Simulation summary

DFT (r2SCAN) gives Y3Cu4Sn2Si2 [Immm] a principal component of the electric field gradient at the copper site of -2.33 ×10²¹ V/m², an electric field gradient asymmetry η at the copper nucleus of 0.14, a Cu quadrupolar coupling magnitude of 12.4 MHz, a highest Cu NQR frequency of 6.22 MHz, a principal component of the electric field gradient at the tin site of 10.9 ×10²¹ V/m² and an electric field gradient asymmetry η at the tin nucleus of 0.59.

r²SCAN+rVV10 predicts that TlYSn2Br8 [P2/m] has a principal component of the electric field gradient at the thallium site of -5.70 ×10²¹ V/m², an electric field gradient asymmetry η at the thallium nucleus of 0.26, a principal component of the electric field gradient at the yttrium site of -1.13 ×10²¹ V/m², an electric field gradient asymmetry η at the yttrium nucleus of 0.09, a principal component of the electric field gradient at the tin site of -3.99 ×10²¹ V/m² and an electric field gradient asymmetry η at the tin nucleus of 0.40.

DFT (r2SCAN) predicts that La3 Pt1 Rh1 [P2_1/m, monoclinic] has a principal component of the electric field gradient at the rhodium site of 5.61 ×10²¹ V/m² and an electric field gradient asymmetry η at the rhodium nucleus of 0.36.

r²SCAN+rVV10 gives Ca1 Pa1 Rb2 Se4 [P2/m, monoclinic] a principal component of the electric field gradient at the calcium site of 0.94 ×10²¹ V/m², an electric field gradient asymmetry η at the calcium nucleus of 0.05, a Ca quadrupolar coupling magnitude of 0.927 MHz and a highest Ca NQR frequency of 0.199 MHz.

DFT (r2SCAN) predicts that kesterite-type Cu2ZnGeSe4 has a principal component of the electric field gradient at the zinc site of -0.54 ×10²¹ V/m², an electric field gradient asymmetry η at the zinc nucleus of 0.00, a Zn quadrupolar coupling magnitude of 1.60 MHz, a highest Zn NQR frequency of 0.480 MHz, a principal component of the electric field gradient at the germanium site of -0.076 ×10²¹ V/m² and an electric field gradient asymmetry η at the germanium nucleus of 0.00.

DFT (r2SCAN) predicts that Cd1 Ti1 [P4/nmm, tetragonal] has a principal component of the electric field gradient at the titanium site of -0.99 ×10²¹ V/m², an electric field gradient asymmetry η at the titanium nucleus of 0.00, a Ti quadrupolar coupling magnitude of 5.92 MHz, a highest Ti NQR frequency of 1.27 MHz, a principal component of the electric field gradient at the cadmium site of -5.42 ×10²¹ V/m² and an electric field gradient asymmetry η at the cadmium nucleus of 0.00.

r²SCAN+rVV10 gives Ag2 Cl8 Rb1 Ta1 [P-1, triclinic] a principal component of the electric field gradient at the rubidium site of -5.39 ×10²¹ V/m², an electric field gradient asymmetry η at the rubidium nucleus of 0.54, a Rb quadrupolar coupling magnitude of 17.4 MHz, a highest Rb NQR frequency of 9.12 MHz, a principal component of the electric field gradient at the silver site of 11.0 ×10²¹ V/m² and an electric field gradient asymmetry η at the silver nucleus of 0.28.

DFT (r2SCAN) gives stannite Cu2CdGeS4 a principal component of the electric field gradient at the germanium site of -0.72 ×10²¹ V/m², an electric field gradient asymmetry η at the germanium nucleus of 0.00, a Ge quadrupolar coupling magnitude of 3.42 MHz, a highest Ge NQR frequency of 0.570 MHz, a principal component of the electric field gradient at the sulfur site of 12.0 ×10²¹ V/m² and an electric field gradient asymmetry η at the sulfur nucleus of 0.19.

DFT (r2SCAN) gives Ag2 O2 Zn1 [P4_32_12, tetragonal] a principal component of the electric field gradient at the silver site of -15.9 ×10²¹ V/m², an electric field gradient asymmetry η at the silver nucleus of 0.25, a principal component of the electric field gradient at the zinc site of -3.76 ×10²¹ V/m², an electric field gradient asymmetry η at the zinc nucleus of 0.31, a Zn quadrupolar coupling magnitude of 11.1 MHz and a highest Zn NQR frequency of 3.27 MHz.

r²SCAN+rVV10 gives H1 Si3 [R-3m, rhombohedral] a principal component of the electric field gradient at the hydrogen site of 1.38 ×10²¹ V/m², an electric field gradient asymmetry η at the hydrogen nucleus of 0.00, a H quadrupolar coupling magnitude of 0.095 MHz and a highest H NQR frequency of 0.071 MHz.

DFT (r2SCAN) gives Ge1 S2 Sc6 Te3 [C2/m, monoclinic] a principal component of the electric field gradient at the germanium site of 0.95 ×10²¹ V/m², an electric field gradient asymmetry η at the germanium nucleus of 0.03, a Ge quadrupolar coupling magnitude of 4.51 MHz, a highest Ge NQR frequency of 0.751 MHz, a principal component of the electric field gradient at the sulfur site of -0.67 ×10²¹ V/m² and an electric field gradient asymmetry η at the sulfur nucleus of 0.12.

DFT (r2SCAN) predicts that BaMg8Ag4 [I4/mmm] has a principal component of the electric field gradient at the barium site of 4.34 ×10²¹ V/m², an electric field gradient asymmetry η at the barium nucleus of 0.00, a Ba quadrupolar coupling magnitude of 24.8 MHz, a highest Ba NQR frequency of 12.4 MHz, a principal component of the electric field gradient at the silver site of -4.13 ×10²¹ V/m² and an electric field gradient asymmetry η at the silver nucleus of 0.26.

r²SCAN+rVV10 gives Br5 Cl2 Cs3 Mg2 [I4/mmm, tetragonal] a principal component of the electric field gradient at the magnesium site of -0.59 ×10²¹ V/m², an electric field gradient asymmetry η at the magnesium nucleus of 0.00, a Mg quadrupolar coupling magnitude of 2.86 MHz, a highest Mg NQR frequency of 0.859 MHz, a principal component of the electric field gradient at the chlorine site of 4.93 ×10²¹ V/m² and an electric field gradient asymmetry η at the chlorine nucleus of 0.00.

DFT (r2SCAN) predicts that Al1 Rh2 V1 [I4/mmm, tetragonal] has a principal component of the electric field gradient at the rhodium site of 3.92 ×10²¹ V/m², an electric field gradient asymmetry η at the rhodium nucleus of 0.00, a principal component of the electric field gradient at the vanadium site of 5.13 ×10²¹ V/m², an electric field gradient asymmetry η at the vanadium nucleus of 0.00, a V quadrupolar coupling magnitude of 6.45 MHz and a highest V NQR frequency of 1.38 MHz.

DFT (r2SCAN) predicts that TlLu2F7 [Cmmm] has a principal component of the electric field gradient at the thallium site of -6.83 ×10²¹ V/m², an electric field gradient asymmetry η at the thallium nucleus of 0.69, a principal component of the electric field gradient at the lutetium site of 5.13 ×10²¹ V/m², an electric field gradient asymmetry η at the lutetium nucleus of 0.15, a Lu quadrupolar coupling magnitude of 433 MHz and a highest Lu NQR frequency of 92.6 MHz.

DFT (r2SCAN) predicts that PtCu2Ga2 [C2/m] has a principal component of the electric field gradient at the copper site of -1.25 ×10²¹ V/m², an electric field gradient asymmetry η at the copper nucleus of 0.17, a Cu quadrupolar coupling magnitude of 6.66 MHz, a highest Cu NQR frequency of 3.35 MHz, a principal component of the electric field gradient at the gallium site of -5.35 ×10²¹ V/m² and an electric field gradient asymmetry η at the gallium nucleus of 0.87.

DFT (r2SCAN) gives As4 Ni1 Pd3 Sr2 [P-4m2, tetragonal] a principal component of the electric field gradient at the strontium site of 0.57 ×10²¹ V/m², an electric field gradient asymmetry η at the strontium nucleus of 0.40, a Sr quadrupolar coupling magnitude of 4.20 MHz, a highest Sr NQR frequency of 0.692 MHz, a principal component of the electric field gradient at the nickel site of -0.85 ×10²¹ V/m² and an electric field gradient asymmetry η at the nickel nucleus of 0.00.

DFT (r2SCAN) gives Ca1 Ga1 Pd4 Zn2 [R-3m, rhombohedral] a principal component of the electric field gradient at the calcium site of -2.53 ×10²¹ V/m², an electric field gradient asymmetry η at the calcium nucleus of 0.00, a Ca quadrupolar coupling magnitude of 2.50 MHz, a highest Ca NQR frequency of 0.536 MHz, a principal component of the electric field gradient at the zinc site of 4.85 ×10²¹ V/m² and an electric field gradient asymmetry η at the zinc nucleus of 0.00.

DFT (r2SCAN) predicts that Ac2 Ga1 Pt3 Si4 [P-4m2, tetragonal] has a principal component of the electric field gradient at the actinium site of -11.0 ×10²¹ V/m², an electric field gradient asymmetry η at the actinium nucleus of 0.62, a principal component of the electric field gradient at the gallium site of -8.71 ×10²¹ V/m², an electric field gradient asymmetry η at the gallium nucleus of 0.00, a Ga quadrupolar coupling magnitude of 36.0 MHz and a highest Ga NQR frequency of 18.0 MHz.

DFT (r2SCAN) gives As1 Rh6 Sb3 Sr1 [P-6m2, hexagonal] a principal component of the electric field gradient at the strontium site of -1.73 ×10²¹ V/m², an electric field gradient asymmetry η at the strontium nucleus of 0.00, a Sr quadrupolar coupling magnitude of 12.7 MHz, a highest Sr NQR frequency of 2.12 MHz, a principal component of the electric field gradient at the antimony site of 11.1 ×10²¹ V/m² and an electric field gradient asymmetry η at the antimony nucleus of 0.83.

DFT (r2SCAN) predicts that Au4 In1 P10 [R3m, rhombohedral] has a principal component of the electric field gradient at the indium site of -8.87 ×10²¹ V/m², an electric field gradient asymmetry η at the indium nucleus of 0.00, an In quadrupolar coupling magnitude of 166 MHz and a highest In NQR frequency of 27.6 MHz.

DFT (r2SCAN) predicts that Ag3 F12 K1 Mg4 [Im-3, cubic] has a principal component of the electric field gradient at the potassium site of 0.00 ×10²¹ V/m², a principal component of the electric field gradient at the silver site of 6.75 ×10²¹ V/m², an electric field gradient asymmetry η at the silver nucleus of 0.24, a principal component of the electric field gradient at the magnesium site of 0.037 ×10²¹ V/m², an electric field gradient asymmetry η at the magnesium nucleus of 0.00 and a Mg quadrupolar coupling magnitude of 0.178 MHz.

DFT (r2SCAN) predicts that Au12 Cu1 Pd3 [P4/mmm, tetragonal] has a principal component of the electric field gradient at the copper site of -0.02 ×10²¹ V/m².

r²SCAN+U gives O7 Sr3 Ta1 Ti1 [Imm2, orthorhombic] a principal component of the electric field gradient at the titanium site of -4.02 ×10²¹ V/m², an electric field gradient asymmetry η at the titanium nucleus of 0.52, a Ti quadrupolar coupling magnitude of 24.0 MHz, a highest Ti NQR frequency of 5.00 MHz, a principal component of the electric field gradient at the tantalum site of -5.21 ×10²¹ V/m² and an electric field gradient asymmetry η at the tantalum nucleus of 0.69.

DFT (r2SCAN) predicts that Mg5Ir2Cu [Pbam] has a principal component of the electric field gradient at the copper site of 3.10 ×10²¹ V/m², an electric field gradient asymmetry η at the copper nucleus of 0.16, a Cu quadrupolar coupling magnitude of 16.5 MHz and a highest Cu NQR frequency of 8.27 MHz.

r²SCAN+U predicts that Ba2CoNpO6 [Fm-3m] has a principal component of the electric field gradient at the barium site of 0.37 ×10²¹ V/m², an electric field gradient asymmetry η at the barium nucleus of 0.00, a Ba quadrupolar coupling magnitude of 2.09 MHz, a highest Ba NQR frequency of 1.04 MHz, a principal component of the electric field gradient at the cobalt site of 9.87 ×10²¹ V/m² and an electric field gradient asymmetry η at the cobalt nucleus of 0.00.

r²SCAN+rVV10 gives TbAg3(CN)6·3H2O [P6_3/mcm, hexagonal] a principal component of the electric field gradient at the hydrogen site of 3.92 ×10²¹ V/m², an electric field gradient asymmetry η at the hydrogen nucleus of 0.14, a H quadrupolar coupling magnitude of 0.271 MHz and a highest H NQR frequency of 0.213 MHz.

DFT (r2SCAN) predicts that Li4SnP6O18 [P1] has a principal component of the electric field gradient at the tin site of -9.81 ×10²¹ V/m² and an electric field gradient asymmetry η at the tin nucleus of 0.67.

DFT (r2SCAN) predicts that Ru5 V4 W1 [P4/mmm, tetragonal] has a principal component of the electric field gradient at the tungsten site of 1.15 ×10²¹ V/m² and an electric field gradient asymmetry η at the tungsten nucleus of 0.00.

DFT (r2SCAN) predicts that Ba1 Mg4 Sr5 [P4/mmm, tetragonal] has a principal component of the electric field gradient at the barium site of -5.81 ×10²¹ V/m², an electric field gradient asymmetry η at the barium nucleus of 0.00, a Ba quadrupolar coupling magnitude of 33.1 MHz and a highest Ba NQR frequency of 16.6 MHz.

DFT (r2SCAN) predicts that Mg1 Sc1 Sn2 [P4/mmm, tetragonal] has a principal component of the electric field gradient at the scandium site of -0.04 ×10²¹ V/m², a principal component of the electric field gradient at the magnesium site of 0.64 ×10²¹ V/m², an electric field gradient asymmetry η at the magnesium nucleus of 0.00, a Mg quadrupolar coupling magnitude of 3.10 MHz, a highest Mg NQR frequency of 0.929 MHz and a principal component of the electric field gradient at the tin site of -16.0 ×10²¹ V/m².

r²SCAN+rVV10 predicts that C2H5FeN2O2S [P2_1/c, monoclinic] has a principal component of the electric field gradient at the iron site of 4.33 ×10²¹ V/m², an electric field gradient asymmetry η at the iron nucleus of 0.87, a principal component of the electric field gradient at the sulfur site of 11.3 ×10²¹ V/m², an electric field gradient asymmetry η at the sulfur nucleus of 0.96, a S quadrupolar coupling magnitude of 18.9 MHz and a highest S NQR frequency of 10.8 MHz.